Simulation summary

| formula | space group | system | method | remark | result | experiment |
|---|---|---|---|---|---|---|
| AgAu2Pd5 | Pbam, orthorhombic | - | r²SCAN | - | EFG Vzz (Ag) -0.62 ×10²¹ V/m² | - |
| Co3Nb | I4/mmm, tetragonal | under 4.5 GPa pressure | GGA-PBEsol | - | calculated bandgap energy 0.00 eV | - |
| Ag4Ge2HgS7 | Cc, monoclinic | - | r²SCAN | - | hull distance 3 meV per atom; crystal binding energy relative to isolated atoms 3.18 eV/atom; density ρ 5.24 g/cm³; formation energy per atom including spin-orbit coupling -0.297 eV/atom | density 5.321 g/cm³ (monoclinic, X-ray density) |
| Li2ThGeSe4 | P2/m | - | r²SCAN | - | number of 6d electrons per thorium atom in filled states 2.3; number of 5f electrons per thorium atom in filled states 0.6; DOS-weighted average of E − E_VBM over occupied Th 5f states -1.80 eV; number of 4s electrons per germanium atom in filled states 1.9; DOS-weighted average of E − E_VBM over occupied Ge 4s states -6.46 eV; number of 4p electrons per germanium atom in filled states 1.8 | - |
| cobalt hydroxychloride | C2/m, monoclinic | - | r2SCAN+U | without LO-TO splitting | ω_max(Γ) 3721 1/cm | - |
| β-Si3N4 | P63/m | P on Si's site next to interstitial H | HSE06 | some electrons of P_Si–H_i(-4) may be the host's own; P_Si–H_i(-4) may not be converged | (2-/4-) level relative to the valence band maximum 5.33 eV; (2-/4-) level's depth below the conduction band minimum 0.44 eV | - |
| K2PtBr4 | P4/mmm | temperature: 300 | Boltzmann equation in the hybrid HSE06 | - | mean relative phonon linewidth at 300 K (BTE, HSE06) 12.62 % | - |
| Hg3S4Sn | P-43m, cubic | -1% equibiaxial strain in (001) | r²SCAN | - | energy relative to the unstrained structure 0.519 meV per atom; average in-plane stress (σxx + σyy)/2 (tensile > 0) -0.300 GPa | - |
| Cd2N3Sb | Cmc21, orthorhombic | - | r2SCAN+rVV10 | - | B0 126 GPa | - |
| Rb3USe4 | P2/c | - | r2SCAN+rVV10 | - | hull distance 0.0 meV per atom; crystal binding energy relative to isolated atoms 3.89 eV/atom; density ρ 4.85 g/cm³; formation energy per atom including spin-orbit coupling -1.493 eV/atom | - |
| Ga2IrLaRu | I-4m2, tetragonal | - | r²SCAN | - | interband contribution to ε2 at 3 eV 13; interband contribution to ε2 at 5 eV 9.2 | - |
| YAg3Al2 | Cmmm | - | r²SCAN | - | stiffness matrix element C44 49.5 GPa; stiffness matrix element C55 49.7 GPa; stiffness matrix element C66 47.9 GPa | - |